Simulation summary

Calculations on Ba5P [C2/m, no. 12] with DFT (r2SCAN) yield a states at the Fermi level per eV per atom of its element (Ba 5d) of 0.66 and a states at the Fermi level per eV per atom of its element (P 3p) of 0.14.

With DFT (r2SCAN), we obtain for SnAu2Pd4 [P1, no. 1] a states at the Fermi level per eV per atom of its element (Pd 4d) of 0.27, a states at the Fermi level per eV per atom of its element (Au 5d) of 0.10, a states at the Fermi level per eV per atom of its element (Sn 5s) of 0.096 and a states at the Fermi level per eV per atom of its element (Sn 5p) of 0.31.

Calculations on Al3Ga2Mg3 [P6_3/mmc, no. 194] with DFT (r2SCAN) yield a states at the Fermi level per eV per atom of its element (Ga 4s) of 0.050, a states at the Fermi level per eV per atom of its element (Ga 4p) of 0.26 and a states at the Fermi level per eV per atom of its element (Al 3p) of 0.19.

Calculations on Pd6LaSi6 [Ibam, no. 72] with DFT (r2SCAN) yield a states at the Fermi level per eV per atom of its element (La 5d) of 0.42, a states at the Fermi level per eV per atom of its element (La 4f) of 0.054, a states at the Fermi level per eV per atom of its element (Pd 4d) of 0.16 and a states at the Fermi level per eV per atom of its element (Si 3p) of 0.20.

With DFT (r2SCAN), we obtain for IrRh5Sc6 [Cmmm, no. 65] a states at the Fermi level per eV per atom of its element (Sc 3d) of 0.17, a states at the Fermi level per eV per atom of its element (Rh 4d) of 0.23 and a states at the Fermi level per eV per atom of its element (Ir 5d) of 0.18.

Calculations on SnAlAg14 [Amm2, no. 38] with DFT (r2SCAN) yield a states at the Fermi level per eV per atom of its element (Ag 4d) of 0.037, a states at the Fermi level per eV per atom of its element (Al 3p) of 0.39, a states at the Fermi level per eV per atom of its element (Sn 5s) of 0.094 and a states at the Fermi level per eV per atom of its element (Sn 5p) of 0.39.

Calculations on RhMo2B2 [Immm, no. 71] with DFT (r2SCAN) yield a states at the Fermi level per eV per atom of its element (Mo 4d) of 0.61, a states at the Fermi level per eV per atom of its element (Rh 4d) of 0.52 and a states at the Fermi level per eV per atom of its element (B 2p) of 0.077.

Calculations on AlZnHf [Imma, no. 74] with DFT (r2SCAN) yield a states at the Fermi level per eV per atom of its element (Hf 5d) of 1.09, a states at the Fermi level per eV per atom of its element (Zn 3d) of 0.020 and a states at the Fermi level per eV per atom of its element (Al 3p) of 0.19.

With DFT (r2SCAN), we obtain for Ag5In6 [C2/m] a states at the Fermi level per eV per atom of its element (Ag 4d) of 0.050, a states at the Fermi level per eV per atom of its element (In 5s) of 0.12 and a states at the Fermi level per eV per atom of its element (In 5p) of 0.36.

With DFT (r2SCAN), we obtain for alpha-Gd a states at the Fermi level per eV per atom of its element (Gd 5d) of 0.47 and a states at the Fermi level per eV per atom of its element (Gd 4f) of 0.013.

With r²SCAN+rVV10, we obtain for ZrTeSe2 [P2_1/m, no. 11] a states at the Fermi level per eV per atom of its element (Zr 4d) of 0.032, a states at the Fermi level per eV per atom of its element (Te 5s) of 0.001, a states at the Fermi level per eV per atom of its element (Te 5p) of 0.10 and a states at the Fermi level per eV per atom of its element (Se 4p) of 0.021.

Calculations on U2PaNa3Te6 [C2/m, no. 12] with r²SCAN+rVV10 yield a states at the Fermi level per eV per atom of its element (Pa 6d) of 0.23, a states at the Fermi level per eV per atom of its element (Pa 5f) of 1.45, a states at the Fermi level per eV per atom of its element (U 6d) of 0.37, a states at the Fermi level per eV per atom of its element (U 5f) of 0.21, a states at the Fermi level per eV per atom of its element (Te 5s) of 0.002 and a states at the Fermi level per eV per atom of its element (Te 5p) of 0.040.

Calculations on Rh4YLaSi4 [P4/mmm, no. 123] with DFT (r2SCAN) yield a states at the Fermi level per eV per atom of its element (La 5d) of 0.66, a states at the Fermi level per eV per atom of its element (La 4f) of 0.066, a states at the Fermi level per eV per atom of its element (Y 4d) of 0.65, a states at the Fermi level per eV per atom of its element (Rh 4d) of 0.43 and a states at the Fermi level per eV per atom of its element (Si 3p) of 0.26.

Calculations on SnAgSi2Te6 [C2/c, no. 15] with r²SCAN+rVV10 yield a states at the Fermi level per eV per atom of its element (Ag 4d) of 0.074, a states at the Fermi level per eV per atom of its element (Sn 5s) of 0.56, a states at the Fermi level per eV per atom of its element (Sn 5p) of 0.080, a states at the Fermi level per eV per atom of its element (Si 3p) of 0.082, a states at the Fermi level per eV per atom of its element (Te 5s) of 0.014 and a states at the Fermi level per eV per atom of its element (Te 5p) of 0.52.

Calculations on Ti6NiCu [I4/mmm] with DFT (r2SCAN) yield a states at the Fermi level per eV per atom of its element (Ti 3d) of 0.76, a states at the Fermi level per eV per atom of its element (Ni 3d) of 0.46 and a states at the Fermi level per eV per atom of its element (Cu 3d) of 0.066.

Calculations on Zr5AgIn3 [P63/mcm] with DFT (r2SCAN) yield a states at the Fermi level per eV per atom of its element (Zr 4d) of 1.42, a states at the Fermi level per eV per atom of its element (Ag 4d) of 0.066, a states at the Fermi level per eV per atom of its element (In 5s) of 0.012 and a states at the Fermi level per eV per atom of its element (In 5p) of 0.26.

Calculations on Nb2CoPt9 [P4/mmm] with DFT (r2SCAN) yield a states at the Fermi level per eV per atom of its element (Nb 4d) of 0.29, a states at the Fermi level per eV per atom of its element (Co 3d) of 0.74 and a states at the Fermi level per eV per atom of its element (Pt 5d) of 0.28.

Calculations on In5YLa4 [P4/mmm, no. 123] with DFT (r2SCAN) yield a states at the Fermi level per eV per atom of its element (La 5d) of 0.58, a states at the Fermi level per eV per atom of its element (La 4f) of 0.065, a states at the Fermi level per eV per atom of its element (Y 4d) of 0.44, a states at the Fermi level per eV per atom of its element (In 5s) of 0.042 and a states at the Fermi level per eV per atom of its element (In 5p) of 0.20.

Calculations on La12Ni5Zn [Immm] with DFT (r2SCAN) yield a states at the Fermi level per eV per atom of its element (La 5d) of 0.88, a states at the Fermi level per eV per atom of its element (La 4f) of 0.093, a states at the Fermi level per eV per atom of its element (Ni 3d) of 0.23 and a states at the Fermi level per eV per atom of its element (Zn 3d) of 0.008.

With DFT (r2SCAN), we obtain for Mn7Zr5 [P-1, no. 2] a states at the Fermi level per eV per atom of its element (Zr 4d) of 0.91 and a states at the Fermi level per eV per atom of its element (Mn 3d) of 0.54.

Calculations on ordered K2Mg0.5Cd0.5Sn [P-6m2, no. 187] with DFT (r2SCAN) yield a states at the Fermi level per eV per atom of its element (Cd 4d) of 0.001, a states at the Fermi level per eV per atom of its element (Sn 5s) of 0.00 and a states at the Fermi level per eV per atom of its element (Sn 5p) of 0.042.

Calculations on Pd6LaCa5 [Cmmm, no. 65] with DFT (r2SCAN) yield a states at the Fermi level per eV per atom of its element (Ca 3d) of 0.19, a states at the Fermi level per eV per atom of its element (La 5d) of 0.45, a states at the Fermi level per eV per atom of its element (La 4f) of 0.034 and a states at the Fermi level per eV per atom of its element (Pd 4d) of 0.078.

Calculations on Ta5Ru6Sb [Immm] with DFT (r2SCAN) yield a states at the Fermi level per eV per atom of its element (Ta 5d) of 0.69, a states at the Fermi level per eV per atom of its element (Ru 4d) of 0.51, a states at the Fermi level per eV per atom of its element (Sb 5s) of 0.056 and a states at the Fermi level per eV per atom of its element (Sb 5p) of 0.11.

With DFT (r2SCAN), we obtain for In3Y9N2 [P-3m1, no. 164] a states at the Fermi level per eV per atom of its element (Y 4d) of 0.86, a states at the Fermi level per eV per atom of its element (In 5s) of 0.004, a states at the Fermi level per eV per atom of its element (In 5p) of 0.14 and a states at the Fermi level per eV per atom of its element (N 2p) of 0.075.